compound & symmetry & method & unit cell volume [Å³] & number of formula units Z \\
\hline
D023 hafnium trialuminide & I4/mmm & DFT-r2SCAN & 270.6 & 4 \\